Crystal  Symmetry  Functional  Minimum optical phonon frequency ω$_{min}$ at the Γ point (imaginary modes negative) [cm^-1]
PbZn$_3$Se$_2$Te$_2$  Pm, No. 6  PET-OMat-S (machine-learned potential)  27.49